Simulation summary

formula; space group; method; result
copper carbodiimide; #63; r2SCAN meta-GGA; "hole density of states mass 2.4 m_e; effective density of valence states at 300 K 9.6e+19 per cm³; distance to the next valence band of its spin 0.00 eV"
NdYI6; #5; r²SCAN+rVV10; "hole density of states mass 2.3 m_e; effective density of valence states at 300 K 9e+19 per cm³; distance to the next valence band 0.04 eV"